DFT results

crystal, symmetry, functional, unscreened free-electron (Drude) plasma energy [eV], smallest eigenvalue of the unscreened plasma frequency tensor [eV], lowest plasmon energy [eV], localized surface plasmon resonance quality factor −ε1/ε2 at 633 nm, solar absorptance at zero transmittance [%], luminous transmittance T_lum for a 10 nm thin film [%]
lanthanum indium germanide LaIn2Ge, "P4/mmm, no. 123", r2SCAN, 6.16, 6.07, 12.88, 0.79, 27, 22